Compound, Space group, Case, Functional, Remark, Result, observed
Hf₃Zr₃GeSb₂, P-62m, -, r2SCAN, -, 4p-projected electron count per Ge site in the occupied bands 3.0; mean energy of the filled germanium 4p states measured from the Fermi level -3.42 eV; 5s-projected electron count per Sb site in the occupied bands 1.4; mean energy of the filled antimony 5s states measured from the Fermi level -10.78 eV; 5p-projected electron count per Sb site in the occupied bands 3.6; mean energy of the filled antimony 5p states measured from the Fermi level -4.17 eV, -
TiPtAu, P4/nmm, -, r2SCAN, -, rigidity modulus 62.5 GPa; tensile modulus 169 GPa; ν 0.35; mass density 15 g/cm3; modulus of hydrostatic compression 191 GPa; elastic anisotropy index Aᵁ 2.4, -
Sc10Sn3Sb3, P-62m, -, r2SCAN, -, zz component of the Sn electric-field-gradient tensor in its principal axis system 11.1 ×10²¹ V/m²; η of the EFG at Sn 0.31; zz component of the Sb electric-field-gradient tensor in its principal axis system 9.67 ×10²¹ V/m²; η of the EFG at Sb 0.20; modulus of the antimony nuclear quadrupole coupling e²Qq/h 127 MHz; highest pure quadrupole resonance frequency of antimony 37.8 MHz, -
AlGaS₂Te, P4₃, -, WC, doubtful: it includes the strain energy of another functional's geometry, E_form -0.74 eV atom⁻¹, -
Mo(110) on VC(110) (rock salt structure), -, -, r2SCAN+rVV10, -, equilibrium interface separation d_eq 1.59 angstrom, -
Sm₂CdGe₂, P4/mbm, -, r2SCAN, -, DOS at the Fermi level 0.32 per eV per atom, -
RbPbCrCl₆, P312, -, r2SCAN+U+rVV10, -, modulus of the chlorine nuclear quadrupole coupling e²Qq/h 20.6 MHz; highest pure quadrupole resonance frequency of chlorine 11.2 MHz, -
KMnAlF6, Pnma, -, r2SCAN+U, -, modulus of the manganese nuclear quadrupole coupling e²Qq/h 41.1 MHz; highest pure quadrupole resonance frequency of manganese 11.6 MHz; zz component of the Al electric-field-gradient tensor in its principal axis system 1.49 ×10²¹ V/m²; η of the EFG at Al 0.05; modulus of the aluminum nuclear quadrupole coupling e²Qq/h 5.26 MHz; highest pure quadrupole resonance frequency of aluminum 1.58 MHz, -
Cd4S3Te, R3m, -, r2SCAN, -, volume 27.6 Å³/atom, -
Sr₄RuO₆, R-3c, -, r2SCAN, -, 4d-projected electron count per Ru site in the occupied bands 5.9; DOS-weighted average of E − E_VBM over occupied Ru 4d states -3.87 eV; 2p-projected electron count per O site in the occupied bands 5.2; DOS-weighted average of E − E_VBM over occupied O 2p states -3.38 eV, -
α-Na₂UO₄, -, -, r2SCAN, -, E_form -2.82 eV atom⁻¹, "formation enthalpy -1897.3 kJ/mol (α, 298.15 K, solution calorimetry)"
Al₄BAs₃Sb₂, Cm, -, r2SCAN, without LO-TO splitting, top zone-centre optical mode 566 cm⁻¹, -
ZrNbGeC, P-3m1, -, r2SCAN, -, color coordinate L* 76; a* 0.00; color parameter b* 0.00; C* (CIELAB color) 0.00, -
Ba₂Pt₃AuSi₄, P-4m2, -, r2SCAN, -, spectral extent of optical hyperbolicity 0.00 eV; avg. Im ε_inter for λ from 800 to 2500 nm 34, -
AgPdInO₄, Imma, -, r2SCAN, -, B/G 3.96; speed of longitudinal sound waves 5.07 km s⁻¹; S-wave velocity V_S 2.20 km s⁻¹; average acoustic velocity 2.49 km s⁻¹; Debye temperature θ_D 314 K; minimal lattice thermal conductivity (k_min) 0.94 W/(m K), -
Ti2Ru4Ga3, P-3m1, -, r2SCAN, -, Ti–Ru nearest-neighbor distance 2.57 angstrom; Ru–Ga nearest-neighbor distance 2.59 angstrom, -
BaPb₃, R-3m, -, r2SCAN, -, reflectance at 450 nm 65 %; reflectance at 550 nm 65 %; reflectance at 633 nm 64 %; reflectance at 650 nm 65 %, -
MgSi₂B₁₂, Pnma, "nitrogen at the silicon position (NSi), 4c site at fractional coordinates (0.08, 0.25, 0.87), growth optimized for forming this defect", r2SCAN with HSE06 band edges, -, formation energy with the Fermi level at midgap 4.23 eV, -
Cm, Fm-3m, -, r2SCAN, -, reflectance at 450 nm 56 %; reflectance at 550 nm 61 %; reflectance at 633 nm 63 %; reflectance at 650 nm 64 %, -
La₂Au₃In, Fmmm, -, r2SCAN, -, 5d-projected electron count per La site in the occupied bands 2.2; mean energy of the filled lanthanum 5d states measured from the Fermi level -2.49 eV; 4f-projected electron count per La site in the occupied bands 0.2; mean energy of the filled lanthanum 4f states measured from the Fermi level -1.82 eV; 5d-projected electron count per Au site in the occupied bands 9.6; mean energy of the filled gold 5d states measured from the Fermi level -4.63 eV, -
Sc₆As₃PS₂, C2/m, -, r2SCAN, -, maximum ρλ over the transport axes 20.3 ×10⁻¹⁶ Ω m², -
RhGeS₃, P2₁/m, -, r2SCAN+rVV10, -, rigidity modulus 26.6 GPa; tensile modulus 67.8 GPa; ν 0.27; mass density 4.92 g/cm3; modulus of hydrostatic compression 41.2 GPa; elastic anisotropy index Aᵁ 4.8, -
Zr5Rh3, P63/mcm, -, r2SCAN, -, Re ε_r at 633 nm wavelength -4.0; imaginary dielectric function ε_2(633 nm) 25, -
BaPdWO₆, P312, "(11-22)-oriented surface, a half layer of O termination above O, a half layer of O and BaPdW", r2SCAN, -, "shift of the outer O atoms toward the vacuum, relative to the slab midplane 0.00 angstrom", -